Formula; Symmetry; Method; Log moment slope with log volume; Hydrostatic bulk modulus [GPa]
Bi4CrS7; C2/m, No. 12; r2SCAN; 0.07; 38.2